Computed values

* ThSi2-type yttrium disilicide: r2SCAN CIELAB lightness L* 84, redness (a*) -1, color parameter b* 7, chroma C* 7
* MgSeO$_4$ (magnesium selenate) [Cmcm], O monovacancy, site 8f at 0 0.24 0.04, in equilibrium with the phases into which the crystal would decompose: r2SCAN with HSE06 band edges (remark: further charges may be stable) formation energy at the VBM for charge state +1 -0.46 eV, formation energy at the VBM for charge state 0 0.47 eV
* IO$_2$F (iodine dioxide fluoride) [P2$_1$2$_1$2$_1$], at 300 K: r2SCAN+rVV10 wavenumber below which vibrational modes carry 50% of the heat current 48 cm-1, wavenumber below which vibrational modes carry 90% of the heat current 292 cm-1
* AgNO$_5$V [P$\bar{1}$]: r2SCAN+U+rVV10 mean atomic volume 12 Å³ per atom
* melilite-type Be$_2$GeO$_7$Pr$_2$(201), top layer 2 O, then O: r2SCAN (remark: 4f levels left out) calculated energy gap at the surface 4.16 eV
* Br$_3$CdCl$_3$RbSb [P1], +1.6% uniaxial strain along [100], other dimensions held: BLYP energy difference ΔE with respect to the unstrained lattice 0.741 meV atom⁻¹, axial stress under uniaxial loading (tensile positive) 0.352 GPa
* AgCl$_8$Li$_2$Tc [C2/m]: r2SCAN magnetization M 0.0 μB per atom
* Ca2RuAg3O6 [C2/m]: HSE06 magnetization M 0.2 μB per atom